Computed values

Within WC, MoS6SnV (space group P3m1, no. 156) (remark: another spin order may be lower) is found to have a magnetic moment per formula unit of 1.05 μB.